First-principles data

At the DFT-r2SCAN level, SnLaGe$_{2}$ (P4/mmm) shows an energy above hull of 138 meV/atom, a cohesive energy of 4.17 eV/atom, a states at Fermi level of 0.55 per eV per atom, an unenhanced Sommerfeld coefficient of 5.24 mJ/(mol K²), a density of 7.03 g/cm³ and a formation energy with spin-orbit coupling of -0.435 eV/atom.
According to DFT-r2SCAN, RuUK$_{2}$O$_{6}$ (Fm-3m) has an energy above hull of 21 meV/atom, a cohesive energy of 5.38 eV/atom, a states at Fermi level of 0.24 per eV per atom, an unenhanced Sommerfeld coefficient of 5.7 mJ/(mol K²), a density of 6.30 g/cm³ and a formation energy with spin-orbit coupling of -2.361 eV/atom.
According to DFT-r2SCAN, V3WRu2 (Cmmm) has an energy above hull of 22 meV/atom, a cohesive energy of 6.04 eV/atom, a states at Fermi level of 0.84 per eV per atom, an unenhanced Sommerfeld coefficient of 11.82 mJ/(mol K²), a density of 10.89 g/cm³ and a formation energy with spin-orbit coupling of -0.273 eV/atom.
At the DFT-r2SCAN level, Pd$_{2}$TeSe$_{2}$ (P2$_{1}$/m) shows an energy above hull of 119 meV/atom, a cohesive energy of 3.34 eV/atom, a states at Fermi level of 0.46 per eV per atom, an unenhanced Sommerfeld coefficient of 5.45 mJ/(mol K²), a density of 7.34 g/cm³ and a formation energy with spin-orbit coupling of -0.228 eV/atom.
According to DFT-r2SCAN, ZnRh$_{4}$Zr$_{5}$ (P4/mmm) has an energy above hull of 60 meV/atom, a cohesive energy of 5.87 eV/atom, a states at Fermi level of 0.78 per eV per atom, an unenhanced Sommerfeld coefficient of 18.3 mJ/(mol K²) and a density of 8.71 g/cm³.
According to DFT-r2SCAN, EuB6 (Pm-3m) has an energy above hull of 0.0 meV/atom, a cohesive energy of 6.17 eV/atom, a states at Fermi level of 0.27 per eV per atom, an unenhanced Sommerfeld coefficient of 4.48 mJ/(mol K²) and a density of 5.03 g/cm³. As measured, it has a density of 4.91 g/cm³ (cubic, 298 K).
According to DFT-r2SCAN, InRhLa$_{4}$Ge$_{4}$ (C2/m) has an energy above hull of 25 meV/atom, a cohesive energy of 4.82 eV/atom, a states at Fermi level of 0.53 per eV per atom, an unenhanced Sommerfeld coefficient of 12.5 mJ/(mol K²) and a density of 7.11 g/cm³.
According to DFT-r2SCAN, Al$_{5}$Ag$_{6}$ (Cm) has an energy above hull of 36 meV/atom, a cohesive energy of 3.21 eV/atom, a states at Fermi level of 0.32 per eV per atom, an unenhanced Sommerfeld coefficient of 8.2 mJ/(mol K²) and a density of 7.16 g/cm³.
At the DFT-r2SCAN level, CoNb3S6 (P6322) shows an energy above hull of 0.0 meV/atom, a cohesive energy of 5.38 eV/atom, a states at Fermi level of 0.37 per eV per atom, an unenhanced Sommerfeld coefficient of 8.7 mJ/(mol K²) and a density of 5.04 g/cm³. When it is measured, the density is 5.14 g/cm³ (X-ray).
At the DFT-r2SCAN level, Co$_{6}$Ti$_{5}$Zr (Cmmm) shows an energy above hull of 23 meV/atom, a cohesive energy of 5.16 eV/atom, a states at Fermi level of 0.57 per eV per atom, an unenhanced Sommerfeld coefficient of 16.1 mJ/(mol K²) and a density of 6.82 g/cm³.
At the DFT-r2SCAN level, Ti$_{2}$CrAl$_{2}$CuS$_{8}$ (Cm) shows an energy above hull of 28 meV/atom, a cohesive energy of 4.66 eV/atom, a states at Fermi level of 0.06 per eV per atom, an unenhanced Sommerfeld coefficient of 2.0 mJ/(mol K²) and a density of 3.45 g/cm³.
At the DFT-r2SCAN level, RhY$_{6}$P$_{2}$S$_{3}$ (C2/m) shows an energy above hull of 60 meV/atom, a cohesive energy of 5.71 eV/atom, a states at Fermi level of 0.44 per eV per atom, an unenhanced Sommerfeld coefficient of 12.5 mJ/(mol K²) and a density of 4.94 g/cm³.
At the DFT-r2SCAN level, AlGaAu$_{2}$Ba (P4/nmm) shows an energy above hull of 54 meV/atom, a cohesive energy of 3.70 eV/atom, a states at Fermi level of 0.57 per eV per atom, an unenhanced Sommerfeld coefficient of 6.80 mJ/(mol K²), a density of 9.14 g/cm³ and a formation energy with spin-orbit coupling of -0.654 eV/atom.
According to DFT-r2SCAN, Cu$_{2}$O (red copper oxide) (Imma) has an energy above hull of 148 meV/atom, a cohesive energy of 3.91 eV/atom, a states at Fermi level of 0.005 per eV per atom, an unenhanced Sommerfeld coefficient of 0.033 mJ/(mol K²) and a density of 6.07 g/cm³. When Cu2O (Cu2O type, Pn-3m) is measured, the density is 6.1 g/cm³ (293 K, X-ray density). When Cu2O (Pn-3m) is measured, the cohesive energy is 3.77 eV per atom (heats of formation).
At the DFT-r2SCAN level, Sc6Zn2ON (Fm-3m) shows an energy above hull of 0.0 meV/atom, a cohesive energy of 4.80 eV/atom, a states at Fermi level of 0.38 per eV per atom, an unenhanced Sommerfeld coefficient of 9.0 mJ/(mol K²) and a density of 4.29 g/cm³.
According to DFT-r2SCAN, Ir$_{4}$MnLa$_{2}$As$_{3}$ (P-4m2) has an energy above hull of 62 meV/atom, a cohesive energy of 5.68 eV/atom, a states at Fermi level of 0.45 per eV per atom, an unenhanced Sommerfeld coefficient of 10.6 mJ/(mol K²), a density of 11.91 g/cm³ and a formation energy with spin-orbit coupling of -0.844 eV/atom.
According to DFT-r2SCAN, CuNiCo$_{2}$ (P4mm) has an energy above hull of 69 meV/atom, a cohesive energy of 4.45 eV/atom, a states at Fermi level of 0.54 per eV per atom, an unenhanced Sommerfeld coefficient of 5.12 mJ/(mol K²) and a density of 9.14 g/cm³.
At the r²SCAN+U+rVV10 level, Mn$_{2}$Na$_{3}$Br$_{8}$ (C2/m) shows an energy above hull of 77 meV/atom, a states at Fermi level of 0.43 per eV per atom, an unenhanced Sommerfeld coefficient of 13.3 mJ/(mol K²) and a density of 3.86 g/cm³.
According to DFT-r2SCAN, BaCu2BS4 (I-42m) has an energy above hull of 85 meV/atom, a cohesive energy of 4.35 eV/atom, a states at Fermi level of 0.44 per eV per atom, an unenhanced Sommerfeld coefficient of 8.32 mJ/(mol K²) and a density of 4.47 g/cm³.
According to DFT-r2SCAN, CaPd3Ge2 (C2/m) has an energy above hull of 8 meV/atom, a cohesive energy of 4.40 eV/atom, a states at Fermi level of 0.42 per eV per atom, an unenhanced Sommerfeld coefficient of 5.88 mJ/(mol K²) and a density of 7.87 g/cm³.
According to DFT-r2SCAN, PtCaP (P2$_{1}$3) has an energy above hull of 39 meV/atom, a cohesive energy of 4.97 eV/atom, a states at Fermi level of 0.18 per eV per atom, an unenhanced Sommerfeld coefficient of 1.29 mJ/(mol K²), a density of 7.32 g/cm³ and a formation energy with spin-orbit coupling of -1.234 eV/atom.
At the r²SCAN+U level, Pd$_{3}$FeAg$_{3}$O$_{8}$ (C2/m) shows an energy above hull of 90 meV/atom, a states at Fermi level of 0.24 per eV per atom, an unenhanced Sommerfeld coefficient of 8.4 mJ/(mol K²) and a density of 6.64 g/cm³.
At the DFT-r2SCAN level, Ag$_{3}$Pt$_{2}$Sc$_{3}$ (P-62m) shows an energy above hull of 26 meV/atom, a cohesive energy of 4.75 eV/atom, a states at Fermi level of 0.77 per eV per atom, an unenhanced Sommerfeld coefficient of 14.48 mJ/(mol K²), a density of 9.34 g/cm³ and a formation energy with spin-orbit coupling of -0.736 eV/atom.
At the DFT-r2SCAN level, Mg$_{3}$La$_{6}$N (R-3m) shows an energy above hull of 93 meV/atom, a cohesive energy of 3.67 eV/atom, a states at Fermi level of 0.88 per eV per atom, an unenhanced Sommerfeld coefficient of 20.7 mJ/(mol K²) and a density of 5.05 g/cm³.
According to DFT-r2SCAN, V$_{3}$TiN$_{4}$ (Pm-3m) has an energy above hull of 70 meV/atom, a cohesive energy of 6.16 eV/atom, a states at Fermi level of 0.49 per eV per atom, an unenhanced Sommerfeld coefficient of 9.20 mJ/(mol K²) and a density of 5.84 g/cm³.
According to r²SCAN+rVV10, Ag$_{3}$Br$_{2}$Cl$_{2}$ (P-1) has an energy above hull of 0.0 meV/atom, a cohesive energy of 2.69 eV/atom, a states at Fermi level of 0.28 per eV per atom, an unenhanced Sommerfeld coefficient of 4.55 mJ/(mol K²) and a density of 5.57 g/cm³.
According to DFT-r2SCAN, SrBa$_{5}$ (Cmmm) has an energy above hull of 4 meV/atom, a cohesive energy of 2.01 eV/atom, a states at Fermi level of 0.97 per eV per atom, an unenhanced Sommerfeld coefficient of 13.68 mJ/(mol K²) and a density of 3.31 g/cm³.
According to DFT-r2SCAN, Au$_{4}$Pd$_{4}$Mn (I4/mmm) has an energy above hull of 4 meV/atom, a cohesive energy of 3.94 eV/atom, a states at Fermi level of 0.32 per eV per atom, an unenhanced Sommerfeld coefficient of 6.84 mJ/(mol K²), a density of 14.61 g/cm³ and a formation energy with spin-orbit coupling of -0.247 eV/atom.
At the DFT-r2SCAN level, La2Pd4ZnAl3 (P-4m2) shows an energy above hull of 13 meV/atom, a cohesive energy of 4.49 eV/atom, a states at Fermi level of 0.69 per eV per atom, an unenhanced Sommerfeld coefficient of 16.2 mJ/(mol K²) and a density of 7.17 g/cm³.
According to DFT-r2SCAN, In$_{16}$Co$_{3}$Zr$_{4}$ (P4/mmm) has an energy above hull of 124 meV/atom, a cohesive energy of 3.40 eV/atom, a states at Fermi level of 0.44 per eV per atom, an unenhanced Sommerfeld coefficient of 23.7 mJ/(mol K²) and a density of 8.19 g/cm³.
At the DFT-r2SCAN level, Al$_{2}$Pt$_{2}$Ca (I4/mmm) shows an energy above hull of 0.0 meV/atom, a cohesive energy of 5.23 eV/atom, a states at Fermi level of 0.39 per eV per atom, an unenhanced Sommerfeld coefficient of 4.60 mJ/(mol K²), a density of 8.59 g/cm³ and a formation energy with spin-orbit coupling of -1.089 eV/atom.
At the DFT-r2SCAN level, AlCo$_{2}$La (P6$_{3}$/mmc) shows an energy above hull of 87 meV/atom, a cohesive energy of 4.46 eV/atom, a states at Fermi level of 0.59 per eV per atom, an unenhanced Sommerfeld coefficient of 5.60 mJ/(mol K²) and a density of 5.95 g/cm³.